DFT results

According to BEEF-vdW, rock-salt tin monotelluride (Fm-3m) has a volume of the unit cell of 272.6 Å³ and a number of formula units Z of 4.

At the HSE06 hybrid DFT level, Na3SbS4 (I-43m) shows a volume of the unit cell (16 atoms) of 373.4 Å³ and a volume per atom of 23.34 Å³.

At the DFT-LDA level, bismuth oxyselenide (Bi2O2Se) (I4/mmm) shows a volume of the unit cell (10 atoms) of 181.4 Å³.

At the r2SCAN meta-GGA level, the Ag-In compound AgIn (P6/mmm) shows a volume of the unit cell (6 atoms) of 136.8 Å³.

According to GGA-PBEsol, Cd1 Fe1 S1 Te1 (Pmmm) has a volume of the unit cell (Z = 1) of 81.81 Å³ and a volume per atom of 20.45 Å³.

According to r2SCAN meta-GGA, Cd1 Cu2 O8 V2 Zn1 (C2/m) has a volume of the unit cell of 326.8 Å³, a number of formula units Z of 2 and a volume per atom of 11.67 Å³.

According to r²SCANh, the Zr-Ir-Cu-Sn compound ZrIrCuSn (F-43m) has a volume of the unit cell (Z = 4) of 268.8 Å³.

According to r2SCAN meta-GGA, C1 Si1 Sn6 (P3m1) has a volume of the unit cell of 226.6 Å³ and a number of atoms in the cell of 8.

At the GGA-PBEsol level, the strontium mercury fluoride SrHgF4 (Cmcm) shows a volume of the unit cell of 435.1 Å³ and a number of atoms in the cell of 24.

According to r²SCAN+D3(BJ), the indium gallium selenide In2GaSe3 (P1) has a volume of the unit cell of 333.9 Å³ and a number of atoms in the cell of 12.

According to r2SCAN meta-GGA, C1 Ca3 Cu2 N4 (P-4m2) has a volume of the unit cell of 146.4 Å³, a number of formula units Z of 1 and a volume per atom of 14.64 Å³.

According to HSE06 hybrid DFT, the Y-Cu-Au compound Y2CuAu (Fm-3m) has a volume of the unit cell of 357.2 Å³ and a number of atoms in the cell of 16.

According to r2SCAN meta-GGA, the La-Pt-Ni compound LaPtNi4 (Cmmm) has a volume of the unit cell of 178.6 Å³ and a number of atoms in the cell of 12.

According to r2SCAN meta-GGA, half-Heusler LiMgSb (F-43m) has a volume of the unit cell (12 atoms) of 289.1 Å³ and a volume per atom of 24.09 Å³.

According to r2SCAN meta-GGA, Cr3Si-type Nb3Pt has a volume of the unit cell (Z = 2) of 138.3 Å³.

At the PET-OMat-S+D3(BJ) (machine-learned potential) level, ordered In0.8Ga0.2P0.2Sb0.8 (Cm) shows a volume of the unit cell of 633.2 Å³, a number of atoms in the cell of 20 and a volume per atom of 31.66 Å³.